DFT results

When CuAl₂Si₂N₅ [P2₁] is calculated with r²SCAN, the unit-cell volume is 200.4 Å³ and the number of atoms in the cell is 20.